Simulation summary

Within PBE, tetragonal Pt2B2N (I4/mmm, tetragonal) is found to have a total magnetic moment per formula unit of 0.00 μB.

Within r2SCAN, ThCu2Zn2 (I4/mmm) is found to have a total magnetic moment per formula unit of 0.00 μB.

Within PBEsol, tetragonal VLaNO (P4/mmm, tetragonal) is found to have a total magnetic moment per formula unit of 0.00 μB.

orthorhombic NiFe7 (Pmmm, orthorhombic) was studied in PBEsol (remark: another spin order may be lower), where its total magnetic moment per formula unit equals 16.96 μB.

monoclinic Al2GeSiS6 (Cc, monoclinic) was studied in r²SCAN+rVV10, where its total magnetic moment per formula unit equals 0.00 μB.

Within PBEsol, tetragonal Mn2La2O3Te2 (I4/mmm, tetragonal) is found to have a total magnetic moment per formula unit of 0.00 μB.

Within r2SCAN, CeSi (Pnma) (remark: the magnetic order is undecided) is found to have a total magnetic moment per formula unit of 1.5 μB.

Within r2SCAN, tetragonal PaGeO4 (I4_1/amd, tetragonal) (remark: the magnetic order is undecided) is found to have a total magnetic moment per formula unit of 1.00 μB.

orthorhombic Al3Fe2Mn (Cmmm, orthorhombic) was studied in WC (remark: another spin order may be lower), where its total magnetic moment per formula unit equals 3.13 μB.

Within PBEsol, cubic Sc6Zr2HC6O (Fm-3m, cubic) is found to have a total magnetic moment per formula unit of 0.00 μB.

trigonal Cu2OsTi8Te (P3m1, trigonal) was studied in HSE06+D3 (remark: the magnetic order is undecided), where its total magnetic moment per formula unit equals 0.00 μB.

Within r2SCAN, hexagonal ReSi (rhenium monosilicide) (P-6m2, hexagonal) is found to have a total magnetic moment per formula unit of 0.00 μB.